Simulation summary

At the DFT-HSE06 level, Rb₂Cu₂CdCl₆ [C2/m, #12] shows a calculated energy gap of 2.67 eV.

At the B3PW91 level, Ir on the Pb site (IrPb) in galena (lead(II) sulfide) (6.25% Ir substitution) shows a calculated largest energy gap near the Fermi level of 0.303 eV and a calculated highest occupied to lowest unoccupied eigenvalue gap of 0.000 eV. In the lab, undoped PbS (Fm-3m) shows a band gap of 0.4 eV (bulk).

According to MS-B86bl, TaW₂Ti [Pm, #6] has an average DOS within approximately ±0.2 eV of the Fermi level of 1.020 states/eV per atom and a Fermi-surface average of vF of 4.073 10⁵ m/s.

At the r²SCAN+rVV10 level, C₁₇H₁₅N₃OS [P1̄, #2] shows a mean Bader effective charge QB of C of 0.18 e, a mean Bader effective charge QB of H of 0.05 e, a mean Bader effective charge QB of O of -1.15 e, a mean Bader effective charge QB of N of -0.96 e and a mean Bader effective charge QB of S of 0.18 e.

At the DFT-r2SCAN level, La6CuAu5 [Immm] shows a mean La Bader volume of 23.0 Å3, a mean Cu Bader volume of 24.8 Å3 and a mean Au Bader volume of 31.1 Å3.

At the DFT-r2SCAN level, Cd2ZnSe2S [Cmc21] shows a Kurtz–Perry effective second-harmonic generation coefficient dKP of 10.3 pm/V, a largest nonlinear optical coefficient d with fundamental and second harmonic polarised in the same direction of 19.3 pm/V and a Miller's delta of 0.079 pm/V.

According to HSE06 + spin-orbit coupling, electrons in TiSn9O20 [C2/m] has a maximum S²σ/τ at 600 K for abs(S) ≥ 100 μV/K of 6.0 ×10¹⁰ W/(m K² s).

At the DFT-r2SCAN level, Sr₂Au₁₇ [R3̄m, #166] shows a N(EF) of 0.21 per eV per atom.

At the DFT-r2SCAN level, MgRuPtIn [P4/mmm] shows a calculated energy gap of 0.00 eV.

According to G0W0 from r²SCAN, Zn3GaAl4 [P3m1] has a G0W0 electron lifetime at 2 eV of 14.2 fs, a mean free path for inelastic scattering of 2 eV electrons at the G0W0 level of 19.5 nm, a mean free path for inelastic scattering of 5 eV electrons at the G0W0 level of 4.3 nm, a G0W0 hole lifetime at 2 eV of 12.2 fs and a G0W0 hole inelastic mean free path at 2 eV of 14.7 nm.

At the DFT-r2SCAN level, a (331)-oriented CoScTe surface [F4̄3m, #216] (NSP calculation) (remark: may be polar) shows a surface energy γ of 1.39 J/m2.

According to r²SCAN+rVV10 shifted to the HSE06 gap, Ba₂Te₃O₈ [C2/c, #15] has a photon energy hν at the 1 per micron onset of direct absorption of 4.97 eV, a calculated blueshift of the absorption onset from the bandgap of 0.03 eV, a photon energy hν at the 10 per micron onset of direct absorption of 5.33 eV, an α_dir(589 nm) of 0.00 per μm and a η_max of an ideal 0.5 μm thick solar cell (direct transitions only) of 0.0 %.

According to DFT-PBEsol, MgHfCuIn [Imm2, #44] has a calculated energy gap of 0.00 eV.

At the r²SCAN+D3(BJ) level, Sc₂Zr₂Ag [I4/mmm, #139] shows a volume per atom of 21.6 Å³ per atom.

At the r²SCAN+rVV10 level, P63/mmc Zr(0001) on P6/mmm YGa2(10-11) shows an interfacial work of separation of 2.95 J/m2, a shortest film–substrate distance of 2.80 Å and a ΔΦ (film relative to the substrate) of 0.24 eV.

According to r²SCAN with HSE06 band edges, the B interstitial (Bᵢ) in β-silicon nitride (remark: further charges may be stable) has an unpaired electron count at charge +3 of 0.00, an unpaired electron count at charge +2 of 1, an unpaired electron count at charge +1 of 0.00, an unpaired electron count at charge 0 of 1, an unpaired electron count at charge -1 of 0.00 and an unpaired electron count at charge -2 of 1.

According to DFT-r2SCAN, Zr₂RuAg [P4/mmm, #123] has a real part of the relative permittivity at 633 nm of -2.4 and an ε2 at 633 nm of 17.

According to DFT-r2SCAN, CaYCuSi₃ [Fmmm, #69] has an interband part of Im ε(ω) at a photon energy of 3 eV of 12 and an interband part of Im ε(ω) at a photon energy of 5 eV of 8.4.

At the DFT-r2SCAN level, Sm-type yttrium [R3̄m, #166] shows an elastic constant C11 of 83.1 GPa, an elastic constant C12 of 27.9 GPa, an elastic constant C13 of 16.1 GPa, an elastic constant C33 of 83.5 GPa, an elastic constant C44 of 25.2 GPa and an elastic constant C14 of 4.8 GPa.

According to DFT-r2SCAN, Ti₃SnH₂ [Ama2, #40] has a net spin magnetic moment including spin–orbit interaction of 1.27 μB per formula unit.

According to DFT-r2SCAN, K2LiNbO4 [C2/m] has a ΔEf of -2.46 eV atom⁻¹.

According to DFT-r2SCAN, PbCr₅S₈ [C2/m, #12] has a Fermi-level DOS projected onto Pb 6s orbitals (per eV per Pb atom) of 0.029, a Fermi-level DOS projected onto Pb 6p orbitals (per eV per Pb atom) of 0.39, a Fermi-level DOS projected onto Cr 3d orbitals (per eV per Cr atom) of 0.37 and a Fermi-level DOS projected onto S 3p orbitals (per eV per S atom) of 0.060.

According to DFT-r2SCAN, a (110)-oriented Ta₂Ru₃ surface [I4/mmm, #139] (8.9 Å thin film) has a WF of 4.55 eV.

According to DFT-r2SCAN, Er6Ni2Sn [Immm] has a N(EF) of 0.77 per eV per atom.

According to DFT-r2SCAN, KFeInH₆ [P312, #149] has a density of states effective mass for electrons of 2.0 m_e, an effective density of states in the conduction band at 300 K of 7e+19 per cm³, a ΔE to next CB of 1.43 eV, a mh* of 12 m_e, a hole density-of-states effective mass of 18 m_e and an effective density of states in the valence band at 300 K of 1.9e+21 per cm³.

According to DFT-r2SCAN, MgHf₂Zr [P4/mmm, #123] has a color coordinate L* of 80, a colour parameter a* of 4, a CIE b* of 2 and a chroma C* of 4.

According to DFT-r2SCAN, La₃Pd₈Au [R3m, #160] has a ratio of absorption cross-section to particle volume for a small sphere suspended in water at wavelengths of 400 to 700 nm of 13 μm²/μm³ and a ratio of absorption cross-section to particle volume for a small sphere suspended in water at wavelengths of 700 to 1350 nm of 4.0 μm²/μm³.

At the r²SCAN+rVV10 with HSE06 band edges level, antisite Cd on the Hg sublattice (CdHg) in HgCd₂Se₃ [Cc, #9] (under the most favorable growth conditions for the defect) shows an energy of formation for net charge 0 with the electron chemical potential at the VBM of -0.06 eV.

According to DFT-r2SCAN, La₂Cu₃InSn₄ [P4̄m2, #115] has a Fermi-level DOS including spin-orbit effects of 0.14 per eV per atom.

According to PBEsol+DMFT, TaPdGe [P-6m2] has a largest screened d-shell local moment in the paramagnetic phase of 0.017 μB, a max. d-shell μ_inst of 0.799 μB and a mass enhancement factor of 1.008.

At the r²SCAN+rVV10 level, Li₂C₂N₈·2H₂O [P1̄, #2] shows a hole eff. mass (a direction) of 10 m_e.

According to DFT-r2SCAN, Rh₄Zn₂InGa [P4/mmm, #123] has an electric field gradient Vzz at Rh of -0.61 ×10²¹ V/m², an EFG asymmetry parameter η at the Rh site of 0.39, an electric field gradient Vzz at In of -0.10 ×10²¹ V/m², an EFG asymmetry parameter η at the In site of 0.00, an In NQCC (absolute value) of 1.78 MHz and a highest In NQR frequency of 0.297 MHz.